{"compound": "CuLa2N2", "space_group": "I4/mmm, #139", "method": "r2SCAN+D3(BJ)", "conventional cell volume (Z = 2) [Å³]": 171.1}
{"compound": "SnSiC2", "space_group": "P3m1, #156", "method": "SevenNet-l3i5 (machine-learned potential)", "cell volume [Å³]": 105.7, "number of formula units Z": 2, "volume per atom [Å³]": 13.22}